Q: What does r²SCAN give for a (100) slab of Sc6Pd7Al16 intermetallic (Fm-3m, #225) (4 Al termination above Sc4Pd3)?
A: The WF is 4.2 eV.

Q: What does r²SCAN give for a (111) slab of copper silicide (Cu7Si) (Fm-3m, #225) (4 Cu termination above Cu3Si)?
A: The WF is 5.0 eV.

Q: What does r²SCAN give for a (210) slab of Fe3Ni intermetallic (Pm-3n, #223)?
A: The WF is 4.4 eV.

Task: estimate the r²SCAN+SOC result for a (11-20) slab of scandium hafnium phosphide (ScHfP2) (R-3m, #166) (12.9 Å film).
Answer: WF 3.9 eV